silver tetrachloropalladate (Cmce, orthorhombic), electron carriers / r2SCAN+SOC (remark: The undoped crystal's own electrons and holes change the coefficient by 10 μV/K or more up to 10¹⁹ per cm³ at 900 K, and the second set's often at heavier doping and lower temperature too. Those values, of which some even have their sign reversed, hang on the gap, and on giving electrons and holes the same relaxation time. r2SCAN usually makes a gap too narrow. HSE06 gives these bands a gap of 2.32 eV) / (PF/τ)_max (300 K) 9.5 ×10¹⁰ W/(m K² s) / (PF/τ)_max (600 K) 9.4 ×10¹⁰ W/(m K² s) / (PF/τ)_max (900 K) 7.6 ×10¹⁰ W/(m K² s)
Sn2Nb2O7 (C2/m, monoclinic), electron carriers / r2SCAN+SOC / (PF/τ)_max (300 K) 17 ×10¹⁰ W/(m K² s) / (PF/τ)_max (600 K) 37 ×10¹⁰ W/(m K² s) / (PF/τ)_max (900 K) 43 ×10¹⁰ W/(m K² s)
Ca2ZnO3 (Immm, orthorhombic), electron carriers / HSE06+SOC / (PF/τ)_max (300 K) 2.5 ×10¹⁰ W/(m K² s) / (PF/τ)_max (600 K) 6.9 ×10¹⁰ W/(m K² s) / (PF/τ)_max (900 K) 12 ×10¹⁰ W/(m K² s)
CuAu2InO6 (C2/c, monoclinic), p-type carriers / r2SCAN+SOC (remark: The undoped crystal's own electrons and holes change the coefficient by 10 μV/K or more up to 10¹⁹ per cm³ at 600 K and up to 10²⁰ at 900 K, and the second set's often at heavier doping and lower temperature too. Those values, of which some even have their sign reversed, hang on the gap, and on giving electrons and holes the same relaxation time. r2SCAN usually makes a gap too narrow. HSE06 gives these bands a gap of 1.81 eV; The holes are so heavy that they may hop rather than move in bands, which the calculation assumes) / (PF/τ)_max (300 K) 13 ×10¹⁰ W/(m K² s) / (PF/τ)_max (600 K) 21 ×10¹⁰ W/(m K² s) / (PF/τ)_max (900 K) 25 ×10¹⁰ W/(m K² s)
Y3Si6N11 (P4bm), electrons / HSE06+SOC / (PF/τ)_max (300 K) 11 ×10¹⁰ W/(m K² s) / (PF/τ)_max (600 K) 15 ×10¹⁰ W/(m K² s) / (PF/τ)_max (900 K) 15 ×10¹⁰ W/(m K² s)
Bi2TeSe2 (R3m, rhombohedral), p-type carriers / r2SCAN+SOC (remark: The undoped crystal's own electrons and holes change the coefficient by 10 μV/K or more up to 10¹⁸ per cm³ at 300 K, up to 10¹⁹ at 600 K and up to 10²⁰ at 900 K, and the second set's often at heavier doping and lower temperature too. Those values, of which some even have their sign reversed, hang on the gap, and on giving electrons and holes the same relaxation time. r2SCAN usually makes a gap too narrow. HSE06 gives these bands a gap of 0.05 eV) / (PF/τ)_max (300 K) 14 ×10¹⁰ W/(m K² s) / (PF/τ)_max (600 K) 33 ×10¹⁰ W/(m K² s) / (PF/τ)_max (900 K) 66 ×10¹⁰ W/(m K² s)
Bi3ScO7 (C222_1, orthorhombic), electron carriers / HSE06+SOC / (PF/τ)_max (300 K) 14 ×10¹⁰ W/(m K² s) / (PF/τ)_max (600 K) 26 ×10¹⁰ W/(m K² s) / (PF/τ)_max (900 K) 25 ×10¹⁰ W/(m K² s)
Sn2O3 (C2/m), electrons / HSE06+SOC / (S²σ/τ)_max at T = 300 K subject to abs(S) ≥ 100 μV/K 4.9 ×10¹⁰ W/(m K² s) / (S²σ/τ)_max at T = 600 K subject to abs(S) ≥ 100 μV/K 13 ×10¹⁰ W/(m K² s) / (S²σ/τ)_max at T = 900 K subject to abs(S) ≥ 100 μV/K 46 ×10¹⁰ W/(m K² s)
LaOS (Cmce), holes / HSE06+SOC / (PF/τ)_max (300 K) 8.9 ×10¹⁰ W/(m K² s) / (PF/τ)_max (600 K) 18 ×10¹⁰ W/(m K² s) / (PF/τ)_max (900 K) 26 ×10¹⁰ W/(m K² s)
ZnBeTe2 (I-42d, tetragonal), electron carriers / r2SCAN+SOC / (S²σ/τ)_max at T = 300 K subject to abs(S) ≥ 100 μV/K 7.3 ×10¹⁰ W/(m K² s)
LiCa2C3H (P4/mbm, tetragonal), p-type carriers / r2SCAN+SOC / (PF/τ)_max (300 K) 4.0 ×10¹⁰ W/(m K² s) / (PF/τ)_max (600 K) 18 ×10¹⁰ W/(m K² s) / (PF/τ)_max (900 K) 36 ×10¹⁰ W/(m K² s)
α-samarium metaborate, p-type carriers / DFT-HSE06 / (PF/τ)_max (300 K) 10 ×10¹⁰ W/(m K² s) / (PF/τ)_max (600 K) 24 ×10¹⁰ W/(m K² s) / (PF/τ)_max (900 K) 33 ×10¹⁰ W/(m K² s)
AgInGeS4 (I-4), electrons / HSE06+SOC / (PF/τ)_max (300 K) 2.1 ×10¹⁰ W/(m K² s) / (PF/τ)_max (600 K) 5.6 ×10¹⁰ W/(m K² s) / (PF/τ)_max (900 K) 9.8 ×10¹⁰ W/(m K² s)
AgAuF4 (I4/mcm), electrons / r2SCAN+SOC (remark: The undoped crystal's own electrons and holes change the coefficient by 10 μV/K or more up to 10¹⁸ per cm³ at 900 K, and the second set's often at heavier doping and lower temperature too. Those values hang on the gap, and on giving electrons and holes the same relaxation time. r2SCAN usually makes a gap too narrow. HSE06 gives these bands a gap of 2.66 eV) / (PF/τ)_max (300 K) 12 ×10¹⁰ W/(m K² s) / (PF/τ)_max (600 K) 25 ×10¹⁰ W/(m K² s) / (PF/τ)_max (900 K) 28 ×10¹⁰ W/(m K² s)
K2Ag4S3 (C2/m, monoclinic), p-type carriers / r2SCAN+SOC (remark: The undoped crystal's own electrons and holes change the coefficient by 10 μV/K or more up to 10¹⁹ per cm³ at 600 K and up to 10¹⁹ at 900 K, and the second set's often at heavier doping and lower temperature too. Those values hang on the gap, and on giving electrons and holes the same relaxation time. r2SCAN usually makes a gap too narrow. HSE06 gives these bands a gap of 0.88 eV) / (PF/τ)_max (300 K) 7.4 ×10¹⁰ W/(m K² s) / (PF/τ)_max (600 K) 15 ×10¹⁰ W/(m K² s) / (PF/τ)_max (900 K) 22 ×10¹⁰ W/(m K² s)
defect chalcopyrite cadmium gallium selenide (I-4, tetragonal), electron carriers / HSE06+SOC / (PF/τ)_max (300 K) 1.7 ×10¹⁰ W/(m K² s) / (PF/τ)_max (600 K) 4.6 ×10¹⁰ W/(m K² s) / (PF/τ)_max (900 K) 8.3 ×10¹⁰ W/(m K² s)